Ru2Pt in I4/mmm / r2SCAN+rVV10 / resistivity–mean free path product in the basal plane: 4.382 10⁻¹⁶ Ω m² / ρ_0λ along c: 10.10 10⁻¹⁶ Ω m²
rhombohedral SrAg2Cu in R3m / r2SCAN / resistivity–mean free path product in the basal plane: 13.10 10⁻¹⁶ Ω m² / ρ_0λ along c: 21.94 10⁻¹⁶ Ω m²
rhombohedral ordered Zr0.5Ti0.5N in R-3m / r2SCAN+D3(BJ)-ATM / resistivity–mean free path product in the basal plane: 7.276 10⁻¹⁶ Ω m² / ρ_0λ along c: 6.551 10⁻¹⁶ Ω m² / relative energy E_rel (reference: P-6m2 structure): -94.44 meV/atom
B2 RuAl, -1.2% uniaxial strain along [001] / PBEsol / resistivity–mean free path product in the basal plane: 5.548 10⁻¹⁶ Ω m² / ρ_0λ along c: 5.299 10⁻¹⁶ Ω m² / E(ε) − E(0): 1.460 meV/atom / axial stress under uniaxial loading (tensile positive): -3.017 GPa